[MACE-MPA-0+D3(BJ) (machine-learned potential)] SrSeO3 (space group Pnma): cell volume V = 311.2 Å³, number of formula units Z = 4, volume per atom = 15.56 Å³
[rev-vdW-DF2] 1T-PtS2: cell volume V (3 atoms) = 54.62 Å³
[r2SCAN meta-GGA] PdBeSi3 (space group P-4m2): cell volume V (Z = 1) = 82.45 Å³
[SOGGA11] VP (space group I41md): cell volume V (8 atoms) = 112.7 Å³
[vdW-DF] Zr4C2SbS (space group P-6m2): cell volume V = 139.6 Å³, number of atoms in the cell = 8
[r2SCAN meta-GGA] Cd3HgGe2Te8 (space group C2): cell volume V = 992.5 Å³, number of formula units Z = 2
[PET-MAD-S 1.6 (machine-learned potential)] InAlSe2 (space group C2/c): cell volume V = 434.7 Å³, number of atoms in the cell = 16, volume per atom = 27.17 Å³
[r2SCAN meta-GGA] TaSi5C4Ge2 (space group P3m1): cell volume V (12 atoms) = 163.9 Å³
[MACE-MPA-0 (machine-learned potential)] Ni2Si (space group P-62m): cell volume V = 99.08 Å³, number of formula units Z = 3
[r2SCAN+SOC] Al4NP2Sb (space group P3m1): cell volume V = 157.6 Å³, number of atoms in the cell = 8
[PBE+U] PbCoBO4 (space group Pnma): cell volume V = 325.4 Å³, number of formula units Z = 4
[PET-MAD-S 1.6+D3(BJ) (machine-learned potential)] CdPb3O4 (space group P4mm): cell volume V = 150.2 Å³, number of formula units Z = 1
[PET-OMat-S (machine-learned potential)] TaW2Mo (space group F-43m): cell volume V = 263.5 Å³, number of formula units Z = 4, volume per atom = 16.47 Å³
[r2SCAN meta-GGA] CaInIrO6 (space group P-31c): cell volume V = 240.7 Å³, number of formula units Z = 2, volume per atom = 13.37 Å³
[EAM (force field)] Co2FeAl (space group Fm-3m): cell volume V (Z = 4) = 194.5 Å³, volume per atom = 12.15 Å³
[r2SCAN+rVV10] Tl2ZnGeCl6 (space group R-3): cell volume V (hexagonal axes, 30 atoms) = 754.2 Å³
[r2SCAN+rVV10] NiCu2Al (space group F-43m): cell volume V (Z = 4) = 184.8 Å³, volume per atom = 11.55 Å³
[DFT (PBEsol)] L10 PdPt (space group P4/mmm): cell volume V (Z = 1) = 29.49 Å³
[GFN1-xTB (tight binding)] Ga3AlP2As2 (space group Pm): cell volume V = 181.2 Å³, number of atoms in the cell = 8
[r2SCAN+rVV10] Ta2SiCS4 (space group P-3m1): cell volume V (Z = 1) = 133.1 Å³
[PBE0-1/3] Mg5S4Te (space group I-4m2): cell volume V (20 atoms) = 489.0 Å³, volume per atom = 24.45 Å³
[HSE06 hybrid DFT] ScInN2 (space group Cm): cell volume V = 237.1 Å³, number of atoms in the cell = 16
[r2SCAN+rVV10] Zr2VFe3 (space group R-3m) (remark: doubtful): cell volume V (hexagonal axes) = 273.3 Å³, number of formula units Z = 3
[HSE06 hybrid DFT] SrTaNO2 (space group Ima2): cell volume V = 261.1 Å³, number of formula units Z = 4
[HSE06 hybrid DFT] TiB (space group Cmcm): cell volume V (Z = 4) = 83.51 Å³
[r2SCAN meta-GGA] Ta2O5 (space group Pnma): cell volume V (Z = 4) = 499.5 Å³, volume per atom = 17.84 Å³
[DFT (PBEsol)] hexagonal close-packed Pb: cell volume V = 59.25 Å³, number of atoms in the cell = 2
[MS-PBEl] LuB (space group P21/m): cell volume V (4 atoms) = 66.12 Å³
[r2SCAN+SOC] V4GaAlN2 (space group P-6m2): cell volume V (8 atoms) = 92.00 Å³, volume per atom = 11.50 Å³
[GFN1-xTB (tight binding)] CoNi3Si4 (space group Pm): cell volume V = 106.4 Å³, number of formula units Z = 1
[r2SCAN+D3(BJ)] ZrTiN2 (space group P-3m1): cell volume V = 85.37 Å³, number of atoms in the cell = 8, volume per atom = 10.67 Å³
[r2SCAN meta-GGA] ZrV2H5 (space group I41/amd): cell volume V (Z = 4) = 246.4 Å³, volume per atom = 7.700 Å³